Computed values

1. Ga₃PdScY₂Ge₂ [Amm2]: DFT (r2SCAN) field gradient Vzz (Pd) 2.43 ×10²¹ V/m², field gradient's asymmetry (Pd) 0.18, quadrupole coupling size (Pd) 38.8 MHz, highest NQR line (Pd) 11.6 MHz, field gradient Vzz (Ge) -11.4 ×10²¹ V/m², field gradient's asymmetry (Ge) 0.03
2. FeSr₂F₇ [P2₁/c]: r²SCAN+U field gradient Vzz (Fe) -1.87 ×10²¹ V/m², field gradient's asymmetry (Fe) 0.43
3. SnPtTm [P-62m]: DFT (r2SCAN) field gradient Vzz (Sn) 7.75 ×10²¹ V/m², field gradient's asymmetry (Sn) 0.68
4. CeLaO₂Se [P3m1]: DFT (r2SCAN) field gradient Vzz (La) -1.48 ×10²¹ V/m², field gradient's asymmetry (La) 0.00, quadrupole coupling size (La) 7.38 MHz, highest NQR line (La) 1.58 MHz, field gradient Vzz (Se) 4.32 ×10²¹ V/m², field gradient's asymmetry (Se) 0.00
5. Pd₃Sr₃Sb [Cmcm]: DFT (r2SCAN) field gradient Vzz (Sb) -14.7 ×10²¹ V/m², field gradient's asymmetry (Sb) 0.09, quadrupole coupling size (Sb) 193 MHz, highest NQR line (Sb) 57.7 MHz
6. TlAgRe2O8 [C2/m]: r²SCAN+rVV10 field gradient Vzz (Tl) -6.70 ×10²¹ V/m², field gradient's asymmetry (Tl) 0.71, field gradient Vzz (Ag) -7.61 ×10²¹ V/m², field gradient's asymmetry (Ag) 0.43, field gradient Vzz (Re) -8.23 ×10²¹ V/m², field gradient's asymmetry (Re) 0.25
7. YSrSi₃ [Cmcm]: DFT (r2SCAN) field gradient Vzz (Sr) -0.92 ×10²¹ V/m², field gradient's asymmetry (Sr) 0.17, quadrupole coupling size (Sr) 6.77 MHz, highest NQR line (Sr) 1.13 MHz, field gradient Vzz (Y) 2.47 ×10²¹ V/m², field gradient's asymmetry (Y) 0.94
8. PdPTe [Pbcn]: r²SCAN+rVV10 field gradient Vzz (P) -6.80 ×10²¹ V/m², field gradient's asymmetry (P) 0.97, field gradient Vzz (Te) 41.1 ×10²¹ V/m², field gradient's asymmetry (Te) 0.82
9. ScLa₂CaTe₄ [P2/m]: r²SCAN+rVV10 field gradient Vzz (Ca) 0.13 ×10²¹ V/m², field gradient's asymmetry (Ca) 0.10, quadrupole coupling size (Ca) 0.130 MHz, highest NQR line (Ca) 0.028 MHz, field gradient Vzz (Sc) -0.17 ×10²¹ V/m², field gradient's asymmetry (Sc) 0.53
10. Pt₁₄PdGe [Cmmm]: DFT (r2SCAN) field gradient Vzz (Pd) 4.89 ×10²¹ V/m², field gradient's asymmetry (Pd) 0.31, quadrupole coupling size (Pd) 78.1 MHz, highest NQR line (Pd) 23.0 MHz, field gradient Vzz (Ge) 4.22 ×10²¹ V/m², field gradient's asymmetry (Ge) 0.09
11. NiPbSr₂O₅ [Cmc2₁]: r²SCAN+U field gradient Vzz (Pb) -20.0 ×10²¹ V/m², field gradient's asymmetry (Pb) 0.86, field gradient Vzz (Ni) 5.51 ×10²¹ V/m², field gradient's asymmetry (Ni) 0.44, quadrupole coupling size (Ni) 21.6 MHz, highest NQR line (Ni) 11.1 MHz
12. La5Al5Sn [P-6m2]: DFT (r2SCAN) field gradient Vzz (Sn) 3.11 ×10²¹ V/m², field gradient's asymmetry (Sn) 0.00
13. Ni₂CaGeP [I4mm]: DFT (r2SCAN) field gradient Vzz (Ca) -0.61 ×10²¹ V/m², field gradient's asymmetry (Ca) 0.00, quadrupole coupling size (Ca) 0.606 MHz, highest NQR line (Ca) 0.130 MHz, field gradient Vzz (Ni) -1.10 ×10²¹ V/m², field gradient's asymmetry (Ni) 0.99
14. CrLa₃C₃ [Cmcm]: DFT (r2SCAN) field gradient Vzz (Cr) 10.0 ×10²¹ V/m², field gradient's asymmetry (Cr) 0.65, quadrupole coupling size (Cr) 36.3 MHz, highest NQR line (Cr) 19.4 MHz
15. FeNi₂O₄ [Fd-3m]: r²SCAN+U field gradient Vzz (Ni) -0.63 ×10²¹ V/m², field gradient's asymmetry (Ni) 0.00, quadrupole coupling size (Ni) 2.47 MHz, highest NQR line (Ni) 1.23 MHz, field gradient Vzz (Fe) 0.00 ×10²¹ V/m², field gradient Vzz (O) -0.19 ×10²¹ V/m²
16. ReLi₃H₆ [Cmc2₁]: DFT (r2SCAN) field gradient Vzz (Re) 16.4 ×10²¹ V/m², field gradient's asymmetry (Re) 0.67, quadrupole coupling size (Re) 767 MHz, highest NQR line (Re) 215 MHz
17. PuSc₂Na₃S₆ [C2/m]: DFT (r2SCAN) field gradient Vzz (Sc) 0.29 ×10²¹ V/m², field gradient's asymmetry (Sc) 0.32, quadrupole coupling size (Sc) 1.55 MHz, highest NQR line (Sc) 0.329 MHz
18. ZnFeSiO4 [Cmcm]: r²SCAN+U field gradient Vzz (Zn) 7.36 ×10²¹ V/m², field gradient's asymmetry (Zn) 0.96, quadrupole coupling size (Zn) 21.7 MHz, highest NQR line (Zn) 5.78 MHz, field gradient Vzz (Fe) 16.2 ×10²¹ V/m², field gradient's asymmetry (Fe) 0.49
19. LiNaK₂S₂ [Ibam]: DFT (r2SCAN) field gradient Vzz (K) 1.06 ×10²¹ V/m², field gradient's asymmetry (K) 0.50, quadrupole coupling size (K) 1.54 MHz, highest NQR line (K) 0.802 MHz, field gradient Vzz (Na) -0.63 ×10²¹ V/m², field gradient's asymmetry (Na) 0.77
20. LaKTe₄ [P4/nbm]: r²SCAN+rVV10 field gradient Vzz (K) -0.27 ×10²¹ V/m², field gradient's asymmetry (K) 0.00, quadrupole coupling size (K) 0.396 MHz, highest NQR line (K) 0.198 MHz, field gradient Vzz (La) 1.81 ×10²¹ V/m², field gradient's asymmetry (La) 0.00
21. Ga₃RuZr₃ [C2/m]: DFT (r2SCAN) field gradient Vzz (Ru) -3.82 ×10²¹ V/m², field gradient's asymmetry (Ru) 0.57, quadrupole coupling size (Ru) 42.5 MHz, highest NQR line (Ru) 12.1 MHz
22. C₈H₄B₂S₆ [P2₁/c]: r²SCAN+rVV10 field gradient Vzz (B) 2.76 ×10²¹ V/m², field gradient's asymmetry (B) 0.86, quadrupole coupling size (B) 2.71 MHz, highest NQR line (B) 1.51 MHz
23. Al₃Ga₂Ba₃ [Cmcm]: DFT (r2SCAN) field gradient Vzz (Ga) 3.61 ×10²¹ V/m², field gradient's asymmetry (Ga) 0.17, quadrupole coupling size (Ga) 14.9 MHz, highest NQR line (Ga) 7.50 MHz
24. NdCsS₂ [P6₃/mmc]: r²SCAN+rVV10 field gradient Vzz (Cs) -15.5 ×10²¹ V/m², field gradient's asymmetry (Cs) 0.00, quadrupole coupling size (Cs) 1.29 MHz, highest NQR line (Cs) 0.276 MHz, field gradient Vzz (S) 0.016 ×10²¹ V/m², field gradient's asymmetry (S) 0.00